K3GdP2 [#72] / r2SCAN+rVV10 / distance between the nearest gadolinium and phosphorus atoms: 2.77 Å / distance between the nearest potassium and phosphorus atoms: 3.19 Å
Fr2SbCl5 [#107] / r2SCAN+rVV10 / distance between the nearest antimony and chlorine atoms: 2.38 Å / distance between the nearest francium and chlorine atoms: 3.62 Å
Sc3In3HfSe8 [R-3m] / r2SCAN+rVV10 / distance between the nearest hafnium and selenium atoms: 2.69 Å / distance between the nearest scandium and selenium atoms: 2.70 Å / distance between the nearest indium and selenium atoms: 3.17 Å
RbZn2(BO3)Br2 [#155] / DFT-r2SCAN / distance between the nearest boron and oxygen atoms: 1.38 Å / distance between the nearest zinc and oxygen atoms: 1.95 Å / distance between the nearest zinc and bromine atoms: 2.40 Å / distance between the nearest rubidium and bromine atoms: 3.40 Å
Y8AuGe5 [#82] / DFT-r2SCAN / distance between the nearest yttrium and germanium atoms: 2.88 Å / distance between the nearest yttrium and gold atoms: 2.91 Å
FrCuCm2S4 [#63] / r2SCAN+rVV10 / distance between the nearest copper and sulfur atoms: 2.34 Å / dNN(Cm–S): 2.74 Å / distance between the nearest francium and sulfur atoms: 3.40 Å
ZrCo2Sn2 [Pmmn] / DFT-r2SCAN / distance between the nearest cobalt and tin atoms: 2.63 Å / distance between the nearest zirconium and cobalt atoms: 2.64 Å
TiPd2Au2 [#12] / DFT-r2SCAN / distance between the nearest titanium and palladium atoms: 2.74 Å / distance between the nearest palladium and gold atoms: 2.79 Å
CuMn2O6 [#162] / r2SCAN+U / distance between the nearest manganese and oxygen atoms: 1.87 Å / distance between the nearest copper and oxygen atoms: 2.00 Å
MgIn2 [#10] / DFT-r2SCAN / In–In nearest-neighbor distance: 3.16 Å / distance between the nearest magnesium and indium atoms: 3.18 Å
NiRh4In5 [#123] / DFT-r2SCAN / distance between the nearest nickel and indium atoms: 2.71 Å / distance between the nearest rhodium and indium atoms: 2.77 Å
CrMoN2 [#194] / DFT-r2SCAN / distance between the nearest chromium and nitrogen atoms: 2.11 Å / distance between the nearest molybdenum and nitrogen atoms: 2.15 Å
V2Pd6Zn [Fmmm] / DFT-r2SCAN / distance between the nearest vanadium and palladium atoms: 2.59 Å / distance between the nearest palladium and zinc atoms: 2.63 Å
TiV2PdN [P4/mmm] / DFT-r2SCAN / distance between the nearest vanadium and nitrogen atoms: 1.97 Å / distance between the nearest titanium and nitrogen atoms: 2.07 Å / distance between the nearest titanium and palladium atoms: 2.78 Å
CaIr2Al2 [#127] / DFT-r2SCAN / distance between the nearest iridium and aluminum atoms: 2.62 Å / Ca–Ca nearest-neighbor distance: 2.87 Å
Rb2ZrAt6 [#225] / r2SCAN+rVV10 / distance between the nearest zirconium and astatine atoms: 2.96 Å / distance between the nearest rubidium and astatine atoms: 4.17 Å
RbMnSbI6 [#149] / r2SCAN+U+rVV10 / distance between the nearest manganese and iodine atoms: 2.92 Å / distance between the nearest antimony and iodine atoms: 3.03 Å / distance between the nearest rubidium and iodine atoms: 3.57 Å
Co2(CO3)Cl2 [#11] / r2SCAN+U+rVV10 / distance between the nearest carbon and oxygen atoms: 1.29 Å / distance between the nearest cobalt and oxygen atoms: 2.05 Å / distance between the nearest cobalt and chlorine atoms: 2.17 Å
Sr3Au2Al4 [C2/m] / DFT-r2SCAN / distance between the nearest gold and aluminum atoms: 2.61 Å / distance between the nearest strontium and aluminum atoms: 3.34 Å
TiGeSe [P4/nmm] / DFT-r2SCAN / Ge–Ge nearest-neighbor distance: 2.54 Å / distance between the nearest titanium and selenium atoms: 2.70 Å
Ti3MnPd12 [#123] / DFT-r2SCAN / distance between the nearest titanium and palladium atoms: 2.67 Å / Pd–Pd nearest-neighbor distance: 2.74 Å / distance between the nearest manganese and palladium atoms: 2.75 Å
C14H24N6Rb2 [P-1] / r2SCAN+rVV10 / distance between the nearest nitrogen and hydrogen atoms: 1.02 Å / distance between the nearest carbon and hydrogen atoms: 1.08 Å / distance between the nearest carbon and nitrogen atoms: 1.33 Å / C–C nearest-neighbor distance: 1.37 Å / distance between the nearest rubidium and nitrogen atoms: 2.91 Å
Ni2Ga2Si [P-3m1] / DFT-r2SCAN / distance between the nearest nickel and silicon atoms: 2.36 Å / distance between the nearest nickel and gallium atoms: 2.44 Å
ordered Ba0.6Sr0.4Cl2 [#166] / r2SCAN+rVV10 / distance between the nearest strontium and chlorine atoms: 2.95 Å / distance between the nearest barium and chlorine atoms: 3.13 Å